rhombohedral francium dysprosium aluminum oxide (FrDy2AlO5) (R32) by r2SCAN => cell volume V (hexagonal axes) 3367 Å³, number of formula units Z 24